Simulation summary

diamond-cubic Ge, O hopping between interstitial positions, q=0 by HSE06 (remark: At the highest saddle the closed shell isn't the lowest electronic state) -> migration barrier in all three dimensions 2.25 eV
3C-SiC, Na hopping between interstitial positions, q=+1 by CCSD(T) embedded in RPA+ (remark: this method missed its lab check) -> migration barrier in all three dimensions 2.01 eV
BN (space group P63/mmc), Ru migration by the interstitial mechanism, hexagonal, charge +2 by r2SCAN -> migration energy in the (0 0 1) plane 2.61 eV
zinc-blende ZnS (space group F-43m, no. 216), Mo hopping between interstitial positions, q=+3, unpaired electrons: 3 by r2SCAN -> energy barrier for three-dimensional migration 1.27 eV
YF3, O migration by the vacancy mechanism, orthorhombic, on F's site, paired with a vacancy of F, charge 0 by r2SCAN (remark: this method missed its lab check) -> migration barrier in all three dimensions 0.49 eV
fluorite-type CoSi2 (space group Fm-3m, no. 225), diffusion of Co-site W via Co vacancies by r2SCAN -> energy barrier for three-dimensional migration 2.68 eV, highest saddle-point energy for solute jumps 2.48 eV
Sc3LiBr8 (space group R-3m, no. 166), Li hopping between interstitial positions, path: the easiest by r2SCAN+rVV10 on a learned potential's paths -> activation energy for migration 0.38 eV
zinc-blende ZnSe, Hf hopping between interstitial positions, q=+4 by r2SCAN (remark: In r2SCAN a form with the displaced host atom further from the guest, or the host further rearranged, lies up to 0.1 eV below the lowest compact form; this method missed its lab check) -> migration barrier in all three dimensions 0.94 eV
orthorhombic Si2N2O (space group Cmc2_1, no. 36), Mg hopping between interstitial positions, q=+2 by r2SCAN -> migration energy barrier along the [0 0 1] direction 0.62 eV